r²SCAN run on orthorhombic Ag₇Zn₅Sn (space group Imm2) finished: ΔHf = 0.01 eV atom⁻¹